We ran r2SCAN meta-GGA on AgRaSF in P4/nmm, tetragonal and found that its volume of the conventional unit cell (8 atoms) is 179.0 Å³.
When MgNi3O7 in P-1 is calculated with r2SCAN meta-GGA, the volume of the conventional unit cell (22 atoms) is 228.6 Å³ and the volume per atom is 10.39 Å³.
We ran PW91 on auricupride (Cu3Au) and found that its volume of the conventional unit cell is 53.93 Å³ and its number of formula units Z is 1.
When magnesium palladium oxide (Mg2Pd3O8) in P63mc, hexagonal is calculated with PET-OMAD-S (machine-learned potential), the unit cell volume (26 atoms) is 287.9 Å³.
When L21 AlZrNi2 is calculated with PET-OMat (a learned potential that was trained on PBE), at its own relaxed structure and not DFT's, the unit-cell volume is 228.3 Å³ and the number of atoms in the cell is 16.
When GaAl4As5 in Imm2 is calculated with MACE-MPA-0 (machine-learned potential), the volume of the conventional unit cell is 468.9 Å³, the number of formula units Z is 2 and the volume per atom is 23.45 Å³.
When strontium vanadium selenide (SrVSe3) in P21, monoclinic is calculated with r2SCAN meta-GGA, the cell volume V (10 atoms) is 250.8 Å³.
We ran DFT (PBEsol) on tin carbide (Sn9C) in Cm, monoclinic and found that its cell volume (Z = 2) is 601.9 Å³.
When AuIn2Sn in I-4m2 is calculated with r2SCAN meta-GGA, the volume of the conventional unit cell is 188.2 Å³, the number of atoms in the cell is 8 and the volume per atom is 23.53 Å³.
We ran r²SCAN+rVV10 on RbN in C2/m and found that its cell volume (32 atoms) is 1138 Å³.
When indium aluminum arsenide (InAl2As3) in Imm2, orthorhombic is calculated with HSE06 hybrid DFT, the volume of the unit cell is 295.0 Å³ and the number of atoms in the cell is 12.
We ran MACE-MPA-0 (machine-learned potential) on Mn2Hg2STe3 in R3m and found that its unit cell volume (hexagonal axes, 24 atoms) is 778.9 Å³.
When intermetallic HfAuMn in I4mm, tetragonal is calculated with HSE06 hybrid DFT (remark: not the ground state), the conventional cell volume (Z = 2) is 109.9 Å³.
We ran r2SCAN meta-GGA on zinc rhodium oxide (ZnRh2O5) in Pmn21, orthorhombic and found that its unit cell volume is 341.4 Å³, its number of formula units Z is 4 and its volume per atom is 10.67 Å³.
We ran DFT (PBEsol) on InMn2Rh3 in P4/mmm and found that its volume of the unit cell (Z = 1) is 85.81 Å³.
We ran DFT (PBE) on iron nickel boride (FeNi2B3) in C2/m, monoclinic and found that its unit cell volume (Z = 4) is 192.3 Å³.
We ran r²SCAN+rVV10 on hafnium tantalum indium selenide (Hf4Ta12InSe7) in P4mm, tetragonal and found that its unit cell volume is 463.7 Å³ and its number of atoms in the cell is 24.
When intermetallic Mo6SnGa in P4/mmm, tetragonal is calculated with r2SCAN meta-GGA, the unit cell volume (8 atoms) is 127.6 Å³.
We ran r2SCAN meta-GGA on lead cadmium telluride (PbCd4Te5) in I4/mmm, tetragonal and found that its cell volume V (20 atoms) is 590.0 Å³ and its volume per atom is 29.50 Å³.
When lanthanum nickel tin silicide (LaNi2SnSi) in I4mm, tetragonal is calculated with PET-OMat-S (machine-learned potential), the cell volume (10 atoms) is 186.4 Å³ and the volume per atom is 18.64 Å³.
When potassium gadolinium mercury selenide (KGdHgSe3) in Cmcm, orthorhombic is calculated with r²SCAN+rVV10, the unit-cell volume is 679.9 Å³, the number of formula units Z is 4 and the volume per atom is 28.33 Å³.
When zirconium tantalum silicide (ZrTaSi2) in Cmmm, orthorhombic is calculated with PET-MAD-S 1.6 (machine-learned potential), the cell volume V (8 atoms) is 135.8 Å³.
When zinc-blende GaSb in F-43m is calculated with PBE+D3(BJ), the unit cell volume is 230.0 Å³, the number of formula units Z is 4 and the volume per atom is 28.75 Å³.
We ran PBE0 on Ca5B3O9Cl in C2221, orthorhombic and found that its unit-cell volume (72 atoms) is 918.7 Å³.